Computed values

YCd [Pm-3m]
functional: PET-OMat-S (machine-learned potential)
unit cell volume: 52.80 Å³
number of atoms in the cell: 2

Fe4Rh5Cu [P4/mmm]
functional: DFT-r2SCAN
unit cell volume (Z = 1): 132.8 Å³

TaSbO5 [Pm]
functional: DFT-PBEsol
unit cell volume: 98.72 Å³
number of formula units Z: 1

Ba2CuAg [Amm2]
functional: DFT-r2SCAN
unit cell volume: 277.3 Å³
number of formula units Z: 2
volume per atom: 34.66 Å³

C10H22MgO2 [C2/c]
functional: r2SCAN+rVV10
unit cell volume: 1138 Å³
number of atoms in the cell: 140
volume per atom: 8.130 Å³

HfTaF6 [Fm-3m]
functional: DFT-r2SCAN
remark: doubtful: a missing or small moment may come from starting with too little spin, or none
unit cell volume (Z = 4): 563.7 Å³
volume per atom: 17.62 Å³

AsP3S6 [P2_1/m]
functional: HSE06+D3
unit cell volume: 484.6 Å³
number of atoms in the cell: 20

L10 NiPd
functional: EAM (force field)
unit cell volume (Z = 1): 26.27 Å³

NaYS2 [R-3m]
functional: SCAN
unit cell volume (hexagonal axes): 268.7 Å³
number of formula units Z: 3
volume per atom: 22.39 Å³

LiMg2O4 [Imma]
functional: PET-OMat-S (machine-learned potential)
unit cell volume (28 atoms): 281.9 Å³

YPdAlO4 [I4mm]
functional: MACE-MPA-0 (machine-learned potential)
unit cell volume (Z = 2): 199.0 Å³

Al4TeSeS2 [R3m]
functional: PET-MAD-S 1.6+D3(BJ) (machine-learned potential)
unit cell volume (hexagonal axes): 591.4 Å³
number of formula units Z: 3
volume per atom: 24.64 Å³

LiF [P6_3/mmc]
functional: DFT-r2SCAN
unit cell volume (4 atoms): 31.92 Å³

NiMo2O7 [C2/c]
functional: DFT-r2SCAN
unit cell volume (40 atoms): 450.8 Å³

alpha-Fe
functional: DFT-PBE
unit cell volume: 22.72 Å³
number of atoms in the cell: 2
volume per atom: 11.36 Å³

Pb4ZnSeTe4 [R3m]
functional: DFT-r2SCAN
unit cell volume (hexagonal axes, 30 atoms): 1216 Å³

Pb4O2SBr2 [C2/m]
functional: SevenNet-0 (machine-learned potential)
unit cell volume (18 atoms): 487.1 Å³
volume per atom: 27.06 Å³

Cs2PtNiH6 [P-3m1]
functional: DFT-r2SCAN
unit cell volume: 170.1 Å³
number of formula units Z: 1

RbSn2Br5 [I4/mcm]
functional: HSE06+D3
unit cell volume (Z = 4): 984.6 Å³

Mg2Cd3ZnO6 [C2]
functional: PBEsol+D3(BJ)+U
unit cell volume (Z = 2): 393.7 Å³
volume per atom: 16.40 Å³

Y2Se3 [P2_1/m]
functional: DFT-PBEsol
unit cell volume (Z = 2): 283.2 Å³

YWO4 [Cmmm]
functional: MACE-MPA-0 (machine-learned potential)
unit cell volume (Z = 2): 163.7 Å³

Hg2NbCl7 [I-4m2]
functional: r2SCAN+rVV10
unit cell volume: 529.0 Å³
number of atoms in the cell: 20

B2SO6 [Fdd2]
functional: r2SCAN+rVV10
unit cell volume (72 atoms): 702.7 Å³
volume per atom: 9.760 Å³